Calculated properties

TlPrTe2 in R-3m by r2SCAN with spin–orbit coupling (remark: The undoped crystal's own electrons and holes change the coefficient by 10 μV/K or more up to 10¹⁸ per cm³ at 900 K, and the second set's often at heavier doping and lower temperature too. Those values hang on the gap, and on giving electrons and holes the same relaxation time. r2SCAN usually makes a gap too narrow. In the DFT code and without spin-orbit coupling, HSE06 gives these bands a gap of 0.95 eV) → undoped carriers of each sign (600 K) 6.7e+16 per cm³, undoped carriers of each sign (900 K) 1.1e+18 per cm³
Li₂La₂Si₃ in Cmcm by HSE06 with spin–orbit coupling → undoped carriers of each sign (300 K) 1.5e+20 per cm³, undoped carriers of each sign (600 K) 2.3e+20 per cm³, undoped carriers of each sign (900 K) 3.4e+20 per cm³
Nb₃Cr₃C in Fd3̄m by r2SCAN with spin–orbit coupling (remark: The undoped crystal's own electrons and holes change the coefficient by 10 μV/K or more up to 10²¹ per cm³ at 300 K, up to 10²¹ at 600 K and up to 10²¹ at 900 K, and the second set's often at heavier doping and lower temperature too. Those values, of which some even have their sign reversed, hang on the overlap, and on giving electrons and holes the same relaxation time. r2SCAN can close a real gap. HSE06 gives these bands no gap) → undoped carriers of each sign (300 K) 2.6e+20 per cm³, undoped carriers of each sign (600 K) 6.3e+20 per cm³, undoped carriers of each sign (900 K) 1.3e+21 per cm³
TbCu₄In in F4̄3m by HSE06 hybrid DFT → undoped carriers of each sign (300 K) 3.7e+19 per cm³, undoped carriers of each sign (600 K) 6.3e+19 per cm³, undoped carriers of each sign (900 K) 1e+20 per cm³
Sr₂AgCuO₄ in P4/mmm by r2SCAN with spin–orbit coupling (remark: The undoped crystal's own electrons and holes change the coefficient by 10 μV/K or more up to 10²¹ per cm³ at 300 K, up to 10²¹ at 600 K and up to 10²¹ at 900 K, and the second set's often at heavier doping and lower temperature too. Those values hang on the overlap, and on giving electrons and holes the same relaxation time. r2SCAN can close a real gap. HSE06 gives these bands no gap) → undoped carriers of each sign (300 K) 1.4e+21 per cm³, undoped carriers of each sign (600 K) 1.5e+21 per cm³, undoped carriers of each sign (900 K) 1.5e+21 per cm³
ZrCuSiP in P4/nmm by HSE06 with spin–orbit coupling → undoped carriers of each sign (300 K) 6.1e+20 per cm³, undoped carriers of each sign (600 K) 6.5e+20 per cm³, undoped carriers of each sign (900 K) 7.2e+20 per cm³
Cu2AlBSe4 in I-4 by r2SCAN with spin–orbit coupling → undoped carriers of each sign (900 K) 1e+15 per cm³
Te₂Se in P6₃mc by r2SCAN with spin–orbit coupling (remark: The undoped crystal's own electrons and holes change the coefficient by 10 μV/K or more up to 10¹⁹ per cm³ at 600 K and up to 10²⁰ at 900 K, and the second set's often at heavier doping and lower temperature too. Those values, of which some even have their sign reversed, hang on the gap, and on giving electrons and holes the same relaxation time. r2SCAN usually makes a gap too narrow. HSE06 gives these bands a gap of 0.41 eV) → undoped carriers of each sign (300 K) 3.3e+16 per cm³, undoped carriers of each sign (600 K) 2.6e+18 per cm³, undoped carriers of each sign (900 K) 1.7e+19 per cm³
Cu₃VTe₃S in R3m by HSE06 with spin–orbit coupling → undoped carriers of each sign (600 K) 7.9e+15 per cm³, undoped carriers of each sign (900 K) 4.1e+17 per cm³
marcasite-type ruthenium diphosphide by HSE06 with spin–orbit coupling → undoped carriers of each sign (600 K) 3e+15 per cm³, undoped carriers of each sign (900 K) 1.9e+17 per cm³
2-manganese tetraphosphide by r2SCAN with spin–orbit coupling (remark: The undoped crystal's own electrons and holes change the coefficient by 10 μV/K or more up to 10¹⁸ per cm³ at 600 K and up to 10²⁰ at 900 K, and the second set's often at heavier doping and lower temperature too. Those values, of which some even have their sign reversed, hang on the gap, and on giving electrons and holes the same relaxation time. r2SCAN usually makes a gap too narrow. HSE06 gives these bands a gap of 1.52 eV) → undoped carriers of each sign (300 K) 2.6e+14 per cm³, undoped carriers of each sign (600 K) 4.7e+17 per cm³, undoped carriers of each sign (900 K) 8.7e+18 per cm³
ZnP in Pbca by HSE06 with spin–orbit coupling → undoped carriers of each sign (900 K) 1.5e+16 per cm³